According to VASP (PBEsol with hybrid band edges), SnSe (dopant: K, doping density: 10^15.3/cm³, growth: 320 °C at anion share 1) has a log10 of the holes per cm³ of 18.12 and a supersaturation of -0.424 eV.
At the VASP (PBEsol with hybrid band edges) level, Ga-doped Si (10^17.25 cm⁻³) grown at 1200 °C shows a log10 of the holes per cm³ of 17.21 and a log10 of the compensating charge per cm³ of 12.98.